First-principles data

r2SCAN+rVV10 gives the (100) surface of SeS2 (space group P1) (ending in S over S and S, from the bulk band edges) a conduction band minimum below the vacuum level of 4.06 eV.

vdW-DF2 predicts that MgScBi (space group P4/nmm) has a mean atomic volume of 27.9 Å3/atom.

r2SCAN predicts that Ti4VIr5 (space group Pmmm) has a mean atomic volume of 14.6 Å3/atom.

r2SCAN+rVV10 predicts that C13H14N2O6S (space group P-1, #2) has a m_h* (23° from b*) of 6.6 m₀ and a hole mass along an axis tilted 10° from [111] of 14 m₀.